First-principles data

formula & space group & functional & magnetic moment per formula unit [μB] \\
\hline
LaCoAs2 & P4/nmm, no. 129 & PBEsol & 0.32 \\
TlScO2 & Pmmn, no. 59 & r2SCAN & 0.00 \\
Zr2B & P-6m2 & r2SCAN & 0.00 \\
Ca2Mn2O2SeS & Cm, no. 8 & r2SCAN & 0.00 \\